First-principles data

K2Be3SiAs4 (C222) by r²SCAN → stiffness coefficient c44 17.0 GPa, stiffness coefficient c55 55.8 GPa, stiffness coefficient c66 17.4 GPa